DFT results

Calculations on CaTiRh [P4/nmm] with r²SCAN yield a Fermi-level DOS projected onto Ca 3d orbitals (per eV per Ca atom) of 0.55, a Fermi-level DOS projected onto Ti 3d orbitals (per eV per Ti atom) of 1.94 and a Fermi-level DOS projected onto Rh 4d orbitals (per eV per Rh atom) of 0.34. Calculations on La₅SbTe₄ [No. 139] with r2SCAN+rVV10, with independent particles yield a k (film, λ = 365 nm) of 0.97 and a thin-film refractive index (n) at λ = 365 nm of 2.73. Calculations on Ga₃AsTe₂Se [No. 8] with r2SCAN+rVV10 yield a density of 5.40 g/cm3, an energy above the convex hull of competing phases of 18 meV/atom and a cohesion energy of 3.28 eV per atom. Calculations on Cr3B7O13Br [F-43c] with r2SCAN+U yield an electron effective mass for density of states calculations of 21 m0, a conduction-band effective DOS at 300 K of 2.4e+21 per cm³, an energy difference from the first conduction band to the next with the same spin of 0.00 eV, a hole mass of 14 m0, a hole DOS mass mdh of 11 m0 and an effective density of states in the valence band at 300 K of 8.8e+20 per cm³. With r2SCAN+rVV10, we obtain for Ta2Te3 [C2/m] an average on-site force constant of Ta of 194 N/m and an average on-site force constant of Te of 138 N/m. Calculations on Zr₆MgSc [No. 38] with r²SCAN yield a Fermi-level DOS projected onto Sc 3d orbitals (per eV per Sc atom) of 0.90 and a Fermi-level DOS projected onto Zr 4d orbitals (per eV per Zr atom) of 0.88. With PBEsol+DMFT, we obtain for NiPd₇ [No. 225] a max. long-lived d moment (PM state) of 0.912 Bohr magnetons and a maximum instantaneous local moment of a d shell of 1.037 Bohr magnetons. Calculations on Sn₂TiIn₃O₆ [No. 12] with r²SCAN yield a DOS within ~0.4 eV of EF of 0.160 states/eV per atom. Calculations on SrMgScPt2 [I-4m2] (on the lattice of SrMgTiPt2) with PET-OMat-S (machine-learned potential) yield a lowest zone-center optical phonon frequency (negative if imaginary) of 91.15 cm^-1. Calculations on Rh₃Ni₂Cr₃ [No. 71] with r²SCAN yield a ρ × λ (worst axis) of 31.6 ×10⁻¹⁶ Ω m². With r2SCAN+rVV10, we obtain for Ga₃₁RuSb₂₄As₈ [No. 8] a magnetic moment per atom of 0.00 μ_B/atom. With r2SCAN+rVV10, we obtain for BaGdCl5 [C2/c] (at 300 K) a lattice thermal conductivity of 0.90 W/mK, a lattice thermal conductivity without isotope scattering of 0.91 W/mK, a κph with boundary scattering for 100 nm grains of 0.81 W/mK, a lattice contribution to the thermal diffusivity of 0.59 mm²/s, a volumetric heat capacity at constant volume of 1.54 MJ/(m³ K) and an anharmonic phonon line width in % of frequency (heat-capacity-weighted average) of 5.1. With r2SCAN with HSE06 band edges, we obtain for TaNi3 on O-terminated diamond(001) (remark: this method failed its lab check) an n-type SBH of 3.19 eV and a p-type SBH of 2.10 eV. With r²SCAN, we obtain for MgMnP [P4/nmm] a shortest Mn–P distance of 2.46 Å and a shortest Mg–P distance of 2.60 Å. Calculations on BeMg3Te4 [Cm] (-0.5% uniaxial strain along [010]) with PBEsol yield a lowest zone-center optical phonon frequency (negative if imaginary) of 36.61 cm^-1, a one-third of the trace of the high-frequency dielectric tensor of 6.160 and an isotropically averaged refractive index n(λ → ∞) of 2.482. Calculations on p-type transport in BiY₃O₆ [No. 36] with HSE06 + spin-orbit coupling yield a thermoelectric power at 600 K and a carrier density of 1e+18 cm⁻³ of 640 uV/K, a thermoelectric power at 600 K and a carrier density of 1e+19 cm⁻³ of 442 uV/K, a thermoelectric power at 600 K and a carrier density of 1e+20 cm⁻³ of 250 uV/K and a thermoelectric power at 600 K and a carrier density of 1e+21 cm⁻³ of 95 uV/K. Calculations on Ca₃TeO₆ [No. 148] (at 600 K) with r²SCAN yield a third-order force as a percentage of the second-order force for classical thermal displacements of 20, a percentage share of four-phonon interactions in the scattering of heat-conducting phonons of 6 and an off-diagonal contribution to lattice thermal conductivity in percent of 12. Calculations on Y2SnSe4 [C2/m] with HSE06 yield a ΔHf of -1.62 eV per atom. Calculations on ordered CsSnTe₂.₅S₀.₅ [No. 1] with PET-OMat-S (machine-learned potential) yield an isotropic shear modulus μ (Hill approximation) of 4.59 GPa, an E_VRH of 11.77 GPa, a highest Γ-point phonon frequency of the simulation cell of 293.1 cm^-1, a mixing energy relative to CsSnS₃ and CsSnTe₃ in the P1̄ structure of 17.12 meV/atom, a polycrystalline Poisson's ratio ν (Hill average) of 0.283 and a longitudinal sound speed in the polycrystalline material of 1.851 km s⁻¹. With HSE06, we obtain for URbOBr₄ [No. 12] a computed Eg^dir of 3.23 eV. With r²SCAN, we obtain for Rh₄RuTi₅ [No. 123] an ωp of 4.93 eV, a vF,rms of 3.76 ×10⁵ m/s, a ρ0λ product of 7.93 ×10⁻¹⁶ Ω m², a minimum plasma frequency of 3.51 eV, a largest principal plasma frequency of 5.51 eV and a ρ0λ along the best axis of 6.29 ×10⁻¹⁶ Ω m². Calculations on Ga₂Ag₆Ba [No. 123] with r²SCAN yield a magnitude of the Ga quadrupole coupling constant of 2.98 MHz and a highest nuclear quadrupole resonance frequency of gallium of 1.49 MHz. With LDA, we obtain for CaWO4 [I41/a] (+1% biaxial strain in the (100) plane) a computed bandgap energy of 3.88 eV. With r2SCAN+rVV10, we obtain for amorphous Sb26Ge8S66 (remark: a learned potential made the glass) a harmonic heat capacity at 500 K of 0.410 J/(g K) and a harmonic heat capacity at 600 K of 0.415 J/(g K). Calculations on Pt₂Ca₂Ge [No. 43] with r2SCAN+DMFT at 600 K with a fixed double counting, paramagnetic yield a paramagnetic DMFT band gap of 0.0 eV, a DMFT mass enhancement 1/Z of 1.01, a coefficient of the T-linear electronic heat capacity per formula unit in DMFT of 3.5 mJ/(mol K²), a highest DMFT-calculated instantaneous local moment along the quantization axis of 0.75 Bohr magnetons and a largest dynamically screened local magnetic moment along a single axis in the paramagnetic phase (DMFT) of 0.00 Bohr magnetons. Calculations on TiSeS [No. 160] with r2SCAN+rVV10 yield a Fermi-level DOS projected onto Ti 3d orbitals (per eV per Ti atom) of 0.25, a Fermi-level DOS projected onto Se 4p orbitals (per eV per Se atom) of 0.061 and a Fermi-level DOS projected onto S 3p orbitals (per eV per S atom) of 0.061. Calculations on AuCuS₄ [No. 13] (at 600 K) with r²SCAN yield a third-order force as a percentage of the second-order force for classical thermal displacements of 25, a percentage share of four-phonon interactions in the scattering of heat-conducting phonons of 14 and an off-diagonal contribution to lattice thermal conductivity in percent of 5. With r²SCAN, we obtain for ZrCo6Si4 [P-6m2] a ρ × λ (worst axis) of 36.2 ×10⁻¹⁶ Ω m². Calculations on IrRu₂Sc₃ [No. 123] with LDA yield a ΔHf of -0.72 eV per atom. Calculations on ZrLi₂Se₂S [No. 71] with r²SCAN yield a magnitude of the Zr quadrupole coupling constant of 14.3 MHz, a highest nuclear quadrupole resonance frequency of zirconium of 4.08 MHz, a Vzz(Se) of -4.02 ×10²¹ V/m², a quadrupole asymmetry parameter for selenium of 0.21, a Vzz(S) of 3.19 ×10²¹ V/m² and a quadrupole asymmetry parameter for sulfur of 0.04. Calculations on ZnAlON [Pmc21] with r²SCAN yield an average energy of the polar longitudinal-optic modes of 79 meV. With r²SCAN, we obtain for CoAl2 [Fddd] (on the lattice of CoCd2) an average nearest-neighbour interatomic distance of 2.619 Å and a ⟨d⟩ from the Al site to its 15 NNs of 3.196 Å.